Computed values

ZnSnSCl2 (Cmcm, No. 63), -0.8% strain applied along the [001] axis by r2SCAN+rVV10 → longest center-to-vertex distance in the Sn coordination polyhedron 2.835 Å, average transverse strain 0.307 %
Pb3Ti2SnO9 (Cm, No. 8), -3% strain applied along the [001] axis by DFT (r2SCAN) → longest center-to-vertex distance in the Sn coordination polyhedron 2.130 Å, average transverse strain 0.689 %